SnGeBi₄Se₈ (space group Cm) by PET-OMAD-S+D3(BJ) (machine-learned potential) => conventional cell volume 722.0 Å³, number of atoms in the cell 28
Rb₂As₃ (space group Fmmm) by r²SCAN => unit cell volume (40 atoms) 1432 Å³, volume per atom 35.80 Å³